Simulation summary

Ta$_{4}$Ga$_{2}$N (space group #55)
functional: DFT-r2SCAN
shear modulus: 113 GPa
Young's modulus: 288 GPa

Y$_{3}$Ag$_{4}$Sn$_{2}$Si$_{2}$ (space group #71)
functional: DFT-r2SCAN
shear modulus: 42.7 GPa
Young's modulus: 111 GPa
Poisson ratio: 0.30
density ρ: 7.04 g/cc
bulk modulus: 90.9 GPa

Sc$_{2}$Co$_{3}$Ge (space group #194)
functional: DFT-r2SCAN
shear modulus: 71.3 GPa
Young's modulus: 181 GPa
Poisson ratio: 0.27
density ρ: 6.51 g/cc
bulk modulus: 131 GPa
universal elastic anisotropy index: 0.27

half-Heusler DyPtSb
functional: DFT-r2SCAN
shear modulus: 54.0 GPa
Young's modulus: 139 GPa
Poisson ratio: 0.29
density ρ: 11.2 g/cc
bulk modulus: 110 GPa
universal elastic anisotropy index: 0.00

Ba$_{3}$LaLu$_{2}$ScO$_{9}$ (space group #146)
functional: DFT-r2SCAN
shear modulus: 53 GPa
Young's modulus: 136 GPa

AgPtAsS2 (space group Cmc21)
functional: r2SCAN+rVV10
shear modulus: 22 GPa
Young's modulus: 63 GPa

BaLaI$_{4}$ (space group #15)
functional: r2SCAN+rVV10
shear modulus: 12.1 GPa
Young's modulus: 31.1 GPa
Poisson ratio: 0.29
density ρ: 5.31 g/cc
bulk modulus: 24.4 GPa
universal elastic anisotropy index: 1.5

AgScSe$_{2}$ (space group #19)
functional: DFT-r2SCAN
shear modulus: 24.8 GPa
Young's modulus: 66.0 GPa
Poisson ratio: 0.33
density ρ: 5.78 g/cc
bulk modulus: 63.7 GPa
universal elastic anisotropy index: 0.12
expt.: density 5.33 g/cm³ (orthorhombic, AgErSe2 type, X-ray density)

Pt$_{6}$Si$_{5}$ (space group #11)
functional: DFT-r2SCAN
shear modulus: 78.2 GPa
Young's modulus: 207 GPa
Poisson ratio: 0.33
density ρ: 12.9 g/cc
bulk modulus: 195 GPa
universal elastic anisotropy index: 0.37
expt.: density 13.373 g/cm³ (X-ray)

TaNbNiP (space group P21/m)
functional: DFT-r2SCAN
shear modulus: 125 GPa
Young's modulus: 318 GPa
Poisson ratio: 0.28
density ρ: 10.5 g/cc
bulk modulus: 236 GPa
universal elastic anisotropy index: 0.27

La$_{6}$Ru$_{2}$RhAu (space group #146)
functional: DFT-r2SCAN
shear modulus: 14.1 GPa
Young's modulus: 37.6 GPa
Poisson ratio: 0.33
density ρ: 7.34 g/cc
bulk modulus: 36.9 GPa

AlSeF$_{7}$ (space group #1)
functional: DFT-r2SCAN
shear modulus: 9 GPa
Young's modulus: 22 GPa

LaSeF (space group P-6m2)
functional: DFT-r2SCAN
shear modulus: 42.6 GPa
Young's modulus: 110 GPa
Poisson ratio: 0.29
density ρ: 6.13 g/cc
bulk modulus: 84.0 GPa
universal elastic anisotropy index: 0.35

KZnGaAl$_{2}$P$_{4}$ (space group #156)
functional: DFT-PBEsol
shear modulus: 34 GPa
Young's modulus: 86 GPa

Cr$_{2}$TiTe$_{4}$ (space group #12)
functional: r2SCAN+rVV10
shear modulus: 36.1 GPa
Young's modulus: 89.8 GPa
Poisson ratio: 0.24
density ρ: 6.30 g/cc
bulk modulus: 57.9 GPa
universal elastic anisotropy index: 0.25

AgAu4Sn (space group C2/m)
functional: DFT-r2SCAN
shear modulus: 18.5 GPa
Young's modulus: 52.9 GPa
Poisson ratio: 0.43
density ρ: 15.3 g/cc
bulk modulus: 120 GPa
universal elastic anisotropy index: 1.1

YAgZn11 (space group C2/m)
functional: DFT-r2SCAN
shear modulus: 52.3 GPa
Young's modulus: 133 GPa
Poisson ratio: 0.27
density ρ: 7.56 g/cc
bulk modulus: 95.0 GPa
universal elastic anisotropy index: 0.26

Sc$_{6}$MnP$_{2}$ (space group #189)
functional: DFT-r2SCAN
shear modulus: 52.2 GPa
Young's modulus: 128 GPa
Poisson ratio: 0.23
density ρ: 3.65 g/cc
bulk modulus: 77.5 GPa
universal elastic anisotropy index: 0.34

Ir2ZrGa (space group I4/mmm)
functional: DFT-r2SCAN
shear modulus: 86.5 GPa
Young's modulus: 230 GPa
Poisson ratio: 0.33
density ρ: 14.3 g/cc
bulk modulus: 226 GPa
universal elastic anisotropy index: 0.93

Mg$_{2}$PtSi (space group #194)
functional: DFT-r2SCAN
shear modulus: 67.9 GPa
Young's modulus: 169 GPa
Poisson ratio: 0.24
density ρ: 6.69 g/cc
bulk modulus: 104 GPa
universal elastic anisotropy index: 0.25

YCu8In3 (space group R3m)
functional: DFT-r2SCAN
shear modulus: 52.0 GPa
Young's modulus: 136 GPa
Poisson ratio: 0.30
density ρ: 8.64 g/cc
bulk modulus: 116 GPa
universal elastic anisotropy index: 0.10

Ca$_{2}$Ag$_{3}$AsO$_{6}$ (space group #12)
functional: DFT-r2SCAN
shear modulus: 33.2 GPa
Young's modulus: 90.2 GPa
Poisson ratio: 0.36
density ρ: 5.50 g/cc
bulk modulus: 101 GPa
universal elastic anisotropy index: 5.6

Mn$_{15}$Co$_{4}$Ga (space group #123)
functional: DFT-r2SCAN
shear modulus: 60.1 GPa
Young's modulus: 150 GPa
Poisson ratio: 0.25
density ρ: 7.07 g/cc
bulk modulus: 101 GPa
universal elastic anisotropy index: 3.9

K2ZrAs2S6 (space group P-3)
functional: r2SCAN+rVV10
shear modulus: 18.9 GPa
Young's modulus: 48.2 GPa
Poisson ratio: 0.28
density ρ: 3.04 g/cc
bulk modulus: 33.4 GPa
universal elastic anisotropy index: 0.71